Computed values

We ran r2SCAN on trigonal AlCs2F6Li [P-3m1] and found that its total magnetic moment per atom is 0.00 Bohr magnetons per atom.
When NaY4C2H [R-3m] is calculated with r2SCAN+rVV10, the total magnetic moment per atom is 0.10 Bohr magnetons per atom.
When orthorhombic ILu3O4 [Cmcm] is calculated with PBE, the total magnetic moment per atom is 0.00 Bohr magnetons per atom.
We ran r2SCAN+rVV10 on CaZnSn [P63mc] and found that its total magnetic moment per atom is 0.00 Bohr magnetons per atom.